{"formula": "SnSi4Ge4C", "sg": "Cm", "xc": "r2SCAN", "remark": "doubtful: two programs disagree under PBEsol", "energy of mixing ΔE_mix (reference states: SnSi₈C and SnGe₈C, both in space group Cm) [meV/atom]": -20.53}